Calculated properties

| formula | system | functional | energy required to interchange two atoms on nearby lattice sites [eV] |
|---|---|---|---|
| orthorhombic dicobalt silicide | paired Co-on-Si and Si-on-Co antisites, charge: 0 | r2SCAN | 1.34 |